orthorhombic U₅Si₂B₄ [Immm]
functional: r²SCAN
unit cell volume: 321.4 Å³
number of formula units Z: 2
volume per atom: 14.61 Å³

fcc elemental silver
functional: rev-vdW-DF2
conventional cell volume (4 atoms): 69.08 Å³
volume per atom: 17.27 Å³

Sr3Sc2O5Te [P4/mmm]
functional: SevenNet-l3i5 (machine-learned potential)
unit cell volume: 197.4 Å³
number of formula units Z: 1

cubic perovskite potassium bismuthate
functional: PBEsol
unit-cell volume (5 atoms): 75.13 Å³
volume per atom: 15.03 Å³

CoSi4 [P3121]
functional: r²SCAN
unit-cell volume (15 atoms): 204.8 Å³

cubic Ba₂BiPO₆ [Fm3̄m]
functional: r²SCAN
unit cell volume (40 atoms): 542.4 Å³

cubic TaMn [Pm3̄m]
functional: PBEsol
unit cell volume (Z = 1): 27.70 Å³

cubic Nd₂CuZn [Pm3̄m]
functional: r²SCAN
unit cell volume: 380.5 Å³
number of formula units Z: 4

monoclinic Ca₅AgCl₁₂ [C2/m]
functional: r²SCAN+rVV10
unit-cell volume (36 atoms): 966.6 Å³

monoclinic Ta₅Si [P2/m]
functional: HSE12s
remark: doubtful
unit-cell volume: 103.4 Å³
number of atoms in the cell: 6

cubic HgInCl [F4̄3m]
functional: SevenNet-l3i5 (machine-learned potential)
cell volume V: 416.6 Å³
number of atoms in the cell: 12

CdNb2O6 [C2/m]
functional: MACE-MPA-0 (machine-learned potential)
unit cell volume (Z = 2): 251.9 Å³
volume per atom: 14.00 Å³

Cs2WO4 [C2/m]
functional: r²SCAN
conventional cell volume (Z = 4): 654.9 Å³

LiSrAlSb2 [P2/m]
functional: PBE
unit cell volume: 283.3 Å³
number of formula units Z: 2
volume per atom: 28.33 Å³

cubic BaSrMgMoO₆ [F4̄3m]
functional: MS0
unit cell volume (Z = 4): 514.7 Å³

trigonal Ti₂HfCN₂ [P3m1]
functional: PBEsol
unit-cell volume (6 atoms): 61.57 Å³
volume per atom: 10.26 Å³

orthorhombic Ti₂IrPt [Cmmm]
functional: r²SCAN
conventional cell volume (8 atoms): 121.0 Å³
volume per atom: 15.12 Å³

cubic ZrV₃N₄ [Pm3̄m]
functional: PBEsol
cell volume: 75.54 Å³
number of formula units Z: 1

tetragonal TaPt [P4/mmm]
functional: PBEsol
volume of the unit cell (2 atoms): 31.75 Å³

monoclinic Cs₂BaZn₂Se₄ [C2/m]
functional: PBEsol
conventional cell volume (Z = 2): 577.2 Å³
volume per atom: 32.07 Å³

orthorhombic AgBTeSe [I2₁2₁2₁]
functional: SevenNet-l3i5 (machine-learned potential)
cell volume V (Z = 4): 347.4 Å³

rhombohedral lithium hexafluoroplumbate [R3]
functional: PBEsol+D3
cell volume V (hexagonal axes, 27 atoms): 332.4 Å³

tetragonal In₂Se₂S [I4₁md]
functional: r²SCAN
volume of the conventional unit cell: 680.8 Å³
number of atoms in the cell: 20

hexagonal aluminium phosphide [P6₃/mmc]
functional: WC
cell volume V (4 atoms): 77.91 Å³
volume per atom: 19.48 Å³